Simulation summary

formula & space group & system & method & remark & result & expt. \\
\hline
monoclinic Ca-Au-Al compound CaAu2Al3 & C2/m & - & DFT (r2SCAN) & - & ε1 at 633 nm -8.8; imaginary relative permittivity (2nk) at 633 nm 15 & - \\
MgMn2B6 & Immm & - & DFT (r2SCAN) & metallic, and in good metals electrons carry most of the heat & B/G 1.53; longitudinal speed of sound 9.06 km/s; transverse sound velocity 5.36 km/s; average elastic wave velocity vm 5.93 km/s; T_Debye 854 K; minimum phonon thermal conductivity 2.6 W/m-K & - \\
tetragonal francium sodium nickel fluoride (Fr2NaNiF6) & I4/mmm & - & r2SCAN+U & - & electron effective mass in the ab plane 6.6 m_e & - \\
TaNi6Zn & P4/mmm & - & DFT (r2SCAN) & - & N(EF) 0.52 per eV per atom & - \\
rhombohedral La-Rh-Pd-Ga compound LaRh2PdGa4 & R-3m & - & DFT (r2SCAN) & - & ε″ (interband, 3 eV) 9.8; ε″ (interband, 5 eV) 6.9 & - \\
tetragonal Ag-Li-In-Ga compound Ag4Li2InGa & P4/mmm & - & DFT (r2SCAN) & - & crystal density 7.825 g cm⁻³; average nearest-neighbor distance 2.756 Å; length of lattice vector a 4.460 Å; lattice parameter c 6.719 Å; mean distance between the lithium site and the 12 closest atoms 2.914 Å & - \\
amorphous Fe61Co16Si11B12 & - & - & DFT (r2SCAN) & a learned potential made the glass & mass per unit volume 7.277 g cm⁻³; average CN 12.34; average bond length 2.500 Å; formation energy relative to the pure elements -0.039 eV atom⁻¹ & - \\
orthorhombic copper iridium tin selenide (CuIrSnSe4) & Imma & - & MACE-MPA-0 (machine-learned potential) & - & ΔEf -0.31 eV atom⁻¹ & - \\
CsPb2F5 & I4/mmm & - & r2SCAN+rVV10 & - & E_hull 15 meV atom⁻¹; atomisation energy per atom 4.10 eV atom⁻¹; crystal density 7.17 g cm⁻³; ΔHf (incl. SOC) -2.587 eV atom⁻¹ & - \\
KAu4In6 & P-6m2 & - & DFT (r2SCAN) & - & elastic stiffness C11 94.4 GPa; elastic stiffness C12 55.7 GPa; elastic stiffness C13 50.3 GPa; elastic stiffness C33 86.0 GPa; elastic stiffness C44 24.8 GPa & - \\
tetragonal samarium telluride (SmTe2) & P4/nmm & - & r2SCAN+rVV10 & - & G 28.7 GPa; E 74.9 GPa; Poisson's ratio (μ) 0.30; crystal density 7.53 g cm⁻³; incompressibility K 63.6 GPa; universal anisotropy index (5G_V/GR + KV/KR − 6) 0.44 & - \\
cubic cerium ruthenium phosphide (CeRu4P12) & Im-3 & - & revPBE+D3 & - & calculated band gap Eg 0.17 eV & band gap 0.08 eV (filled skutterudite, NMR) \\
rhombohedral ZnSi2Bi2 & R-3m & - & r2SCAN+rVV10 & - & calculated band gap Eg 0.00 eV & - \\
triclinic C13H10BrNO2 & P-1 & - & r2SCAN+rVV10 & - & E_hull 299 meV atom⁻¹; atomisation energy per atom 5.12 eV atom⁻¹; crystal density 1.76 g cm⁻³ & - \\
cubic dysprosium cadmium sulfide (Dy2CdS4) & Fd-3m & - & r2SCAN+rVV10 & - & 1D u_rms(Dy) at 0 K 0.036 Å; 1D u_rms(Cd) at 0 K 0.043 Å; 1D u_rms(S) at 0 K 0.052 Å & - \\
a-Al2O3/crystalline Pt3Ir interface, with 2 interfacial O atoms per nm² & - & - & r2SCAN with HSE06 band edges & a learned potential made the glass; doubtful & hole Schottky barrier 2.604 eV & - \\
orthorhombic rubidium palladium selenide (Rb2PdSe2) & Immm & - & r2SCAN and r2SCAN+rVV10 & - & static dielectric constant 8.6 & - \\
hafnium zirconium oxide (HfZrO4) & Pc & pair made of substitutional Al on the Hf site and substitutional Sr on the Hf site, ordered alloy phase & hybrid DFT (HSE06) & the host may rearrange around Al_Hf–Sr_Hf(0) & pairing energy (neutral pair from neutral constituents, positive if bound) 1.22 eV & - \\
orthorhombic Mg-Au compound MgAu4 & Imma & - & DFT (r2SCAN) & - & average interband ε₂ between 800 and 2500 nm 38 & - \\
hexagonal lutetium yttrium oxide (LuYO3) & P63/mmc & - & DFT (r2SCAN) & - & slope of Eg versus pressure 11.7 meV/GPa; calculated band-gap deformation potential dE_g/d ln V -1.76 eV; calculated change in the smallest direct energy gap per unit volumetric strain -1.76 eV; incompressibility K 150 GPa & - \\
4H-SiC & - & substitutional Be on the C site, 2a site at (0, 0, 0.19) & r2SCAN with HSE06 band edges & further charges may be stable & charge-state transition level (+4/+3) referenced to the VBM 0.76 eV; charge-state transition level (+4/+3) under the CBM 2.38 eV; charge-state transition level (+3/+2) referenced to the VBM 1.00 eV; charge-state transition level (+2/0) referenced to the VBM 1.11 eV; charge-state transition level (+2/0) under the CBM 2.03 eV; charge-state transition level (0/−1) referenced to the VBM 1.82 eV & SiC (phase not stated): defect level above the valence band 0.42 eV (for Be, acceptor, first of two levels, simplified model analysis, Hall measurements) \\
monoclinic AlInSSe & Pm & - & vdW-DF-cx & - & mean atomic volume 25.9 Å^3/atom & - \\
double perovskite YBa2SbO6 & - & - & DFT (r2SCAN) & - & slope of Eg(T) at room temperature -1.47 meV/K; band gap ZPR -596 meV; Eg(300 K) − Eg(static lattice) -876 meV; temperature-induced bandgap shift from 0 K to 300 K -280 meV; average electronic contribution to the dielectric constant 4.00 & - \\
Sc2IrAl8 & P4/mmm & - & DFT (r2SCAN) & - & N(EF) 0.30 per eV per atom & - \\
hexagonal Ba-Mg-Cd compound Ba2Mg3Cd & P63/mmc & - & DFT (r2SCAN) & - & ΔEf -0.18 eV atom⁻¹ & - \\
GdBiCr2O6 & Pmc21 & - & DFT (r2SCAN) & - & crystal density 8.25 g cm⁻³; decomposition energy (negative if stable) 12 meV atom⁻¹; atomisation energy per atom 5.53 eV atom⁻¹ & - \\
Na2CdCl4 & Pbam & - & DFT (r2SCAN) & - & electron effective mass mn* (density of states) 0.44 m_e; conduction band effective density of states Nc at room temperature 7.3e+18 per cm³; energy of the next conduction band above the lowest one 0.81 eV; effective mass of holes 3.2 m_e; valence band DOS mass 7.3 m_e; effective valence band density of states (300 K) 4.9e+20 per cm³ & - \\
hexagonal Sr-Mg-Pd compound SrMg3Pd2 & P6/mmm & - & DFT (r2SCAN) & - & resistivity–mean free path product along the worst axis 17.0 ×10⁻¹⁶ Ω m²; spin polarization of the current 3 % & - \\
In5SnBi & P4/mmm & - & DFT (r2SCAN) & - & plasma frequency 7.19 eV; rms Fermi velocity ⟨v_F²⟩^(1/2) 11.5 ×10⁵ m/s; resistivity–mean free path product (ρλ) 11.5 ×10⁻¹⁶ Ω m²; lowest plasma frequency ωp 7.06 eV; maximum plasma frequency 7.44 eV; electrical resistivity times electron mean free path (ρ·λ) for transport along the best axis 10.9 ×10⁻¹⁶ Ω m² & - \\
triclinic rubidium tin molybdenum fluoride (RbSn2MoF8) & P-1 & - & r2SCAN+U & - & splitting between the top valence band and the next same-spin band 0.25 eV & - \\
bcc tantalum (111) on top of trigonal tantalum hemicarbide (0001) & - & - & r2SCAN+rVV10 & - & work of separation (WoS) 4.56 J m⁻²; closest atomic contact across the interface 2.60 Å; contact potential difference Φ(Ta) − Φ(Ta2C) -1.11 eV & - \\
tetragonal hafnium antimonide (Hf2Sb) & I4/mmm & (001) surface plane, 14.2 Å slab & DFT (r2SCAN) & - & surface energy σ 2.50 J m⁻² & - \\